Computed values

PdCuSn (I4mm) by r2SCAN -> number of 5p electrons per tin atom in filled states 2.8, occupied Sn 5p band centre relative to EF -3.93 eV
NpCeSr₂S₆ (P2₁/c) by r2SCAN+rVV10 -> number of 3p electrons per sulfur atom in filled states 4.8, barycentre of the filled part of the S 3p band referenced to the valence band edge Ev -1.93 eV
LaThN2I (P21/m) by r2SCAN+rVV10 -> number of 5f electrons per thorium atom in filled states 0.7, barycentre of the filled part of the Th 5f band referenced to the valence band edge Ev -1.24 eV, number of 2p electrons per nitrogen atom in filled states 3.8, barycentre of the filled part of the N 2p band referenced to the valence band edge Ev -1.45 eV, number of 5p electrons per iodine atom in filled states 5.3, barycentre of the filled part of the I 5p band referenced to the valence band edge Ev -3.40 eV
Pd3In2P (Cmcm) by r2SCAN -> number of 4d electrons per palladium atom in filled states 9.2, occupied Pd 4d band centre relative to EF -3.55 eV, number of 5s electrons per indium atom in filled states 1.2, occupied In 5s band centre relative to EF -5.74 eV, number of 5p electrons per indium atom in filled states 1.9, occupied In 5p band centre relative to EF -3.42 eV
DyFeGe2 (P21/m) by r2SCAN -> number of 5d electrons per dysprosium atom in filled states 2.2, occupied Dy 5d band centre relative to EF -2.72 eV, number of 3d electrons per iron atom in filled states 7.0, occupied Fe 3d band centre relative to EF -2.12 eV, number of 4s electrons per germanium atom in filled states 1.4, occupied Ge 4s band centre relative to EF -9.19 eV
Sn₂Pt₅Rh (Pbam) by r2SCAN -> number of 4d electrons per rhodium atom in filled states 8.4, occupied Rh 4d band centre relative to EF -2.33 eV, number of 5d electrons per platinum atom in filled states 9.0, occupied Pt 5d band centre relative to EF -3.45 eV, number of 5s electrons per tin atom in filled states 1.4, occupied Sn 5s band centre relative to EF -8.05 eV
TaNiBa₂O₆ (Fm-3m) by r2SCAN+U -> number of 2p electrons per oxygen atom in filled states 5.1, occupied O 2p band centre relative to EF -2.06 eV
Ga₂InPd₂ (P-3m1) by r2SCAN -> number of 4d electrons per palladium atom in filled states 9.3, occupied Pd 4d band centre relative to EF -3.64 eV, number of 5s electrons per indium atom in filled states 1.0, occupied In 5s band centre relative to EF -6.27 eV, number of 5p electrons per indium atom in filled states 1.9, occupied In 5p band centre relative to EF -3.93 eV
C14 Be₂W (P6₃/mmc) by r2SCAN -> number of 5d electrons per tungsten atom in filled states 4.8, occupied W 5d band centre relative to EF -2.55 eV
SnAg₂Sc₃ (Cmmm) by r2SCAN -> number of 5p electrons per tin atom in filled states 3.4, occupied Sn 5p band centre relative to EF -2.79 eV
Ni₂La₃Si₃ (Cmcm) by r2SCAN -> number of 5d electrons per lanthanum atom in filled states 2.2, occupied La 5d band centre relative to EF -2.29 eV, number of 4f electrons per lanthanum atom in filled states 0.2, occupied La 4f band centre relative to EF -1.45 eV, number of 3d electrons per nickel atom in filled states 8.9, occupied Ni 3d band centre relative to EF -1.82 eV
CrMgBiO₅ (P2₁/c) by r2SCAN+U -> number of 2p electrons per oxygen atom in filled states 5.0, barycentre of the filled part of the O 2p band referenced to the valence band edge Ev -4.18 eV